{"compound": "CdGa4P4S", "space_group": "No. 160", "method": "r2SCAN meta-GGA", "vib. entropy (50 K) [J/(mol K)]": 28, "vib. entropy (100 K) [J/(mol K)]": 86, "vib. entropy (200 K) [J/(mol K)]": 194, "vib. entropy (298 K) [J/(mol K)]": 277, "vib. entropy (600 K) [J/(mol K)]": 440, "vib. entropy (1000 K) [J/(mol K)]": 564}
{"compound": "Sm2US5", "space_group": "Pnma", "method": "r2SCAN meta-GGA", "vib. entropy (50 K) [J/(mol K)]": 28.0, "vib. entropy (100 K) [J/(mol K)]": 87.2, "vib. entropy (200 K) [J/(mol K)]": 188.8, "vib. entropy (298 K) [J/(mol K)]": 260.0, "vib. entropy (600 K) [J/(mol K)]": 394.4, "vib. entropy (1000 K) [J/(mol K)]": 495.2}
{"compound": "Zn2Cr3O8", "space_group": "No. 186", "method": "r2SCAN+U", "vib. entropy (50 K) [J/(mol K)]": 9, "vib. entropy (100 K) [J/(mol K)]": 43, "vib. entropy (200 K) [J/(mol K)]": 131, "vib. entropy (298 K) [J/(mol K)]": 216, "vib. entropy (600 K) [J/(mol K)]": 407, "vib. entropy (1000 K) [J/(mol K)]": 564}
{"compound": "BiAlS3", "space_group": "No. 14", "method": "r2SCAN+rVV10", "vib. entropy (50 K) [J/(mol K)]": 20.5, "vib. entropy (100 K) [J/(mol K)]": 52.5, "vib. entropy (200 K) [J/(mol K)]": 109.0, "vib. entropy (298 K) [J/(mol K)]": 151.5, "vib. entropy (600 K) [J/(mol K)]": 233.0, "vib. entropy (1000 K) [J/(mol K)]": 296.0}
{"compound": "DyCo(CN)6·4H2O", "space_group": "No. 63", "method": "r2SCAN+rVV10", "vib. entropy (50 K) [J/(mol K)]": 36, "vib. entropy (100 K) [J/(mol K)]": 117, "vib. entropy (200 K) [J/(mol K)]": 281, "vib. entropy (298 K) [J/(mol K)]": 419, "vib. entropy (600 K) [J/(mol K)]": 723, "vib. entropy (1000 K) [J/(mol K)]": 985}
{"compound": "LaScTeO6", "space_group": "No. 163", "method": "r2SCAN meta-GGA", "vib. entropy (50 K) [J/(mol K)]": 13.5, "vib. entropy (100 K) [J/(mol K)]": 45.9, "vib. entropy (200 K) [J/(mol K)]": 114.3, "vib. entropy (298 K) [J/(mol K)]": 175.5, "vib. entropy (600 K) [J/(mol K)]": 308.7, "vib. entropy (1000 K) [J/(mol K)]": 418.5}
{"compound": "Mg2CrWO6", "space_group": "No. 1", "method": "r2SCAN+U", "vib. entropy (50 K) [J/(mol K)]": 5, "vib. entropy (100 K) [J/(mol K)]": 27, "vib. entropy (200 K) [J/(mol K)]": 93, "vib. entropy (298 K) [J/(mol K)]": 157, "vib. entropy (600 K) [J/(mol K)]": 304, "vib. entropy (1000 K) [J/(mol K)]": 425}
{"compound": "Hf2NiRuSb2", "space_group": "No. 122", "method": "r2SCAN meta-GGA", "vib. entropy (50 K) [J/(mol K)]": 17.4, "vib. entropy (100 K) [J/(mol K)]": 65.4, "vib. entropy (200 K) [J/(mol K)]": 147.6, "vib. entropy (298 K) [J/(mol K)]": 202.8, "vib. entropy (600 K) [J/(mol K)]": 304.2, "vib. entropy (1000 K) [J/(mol K)]": 379.8}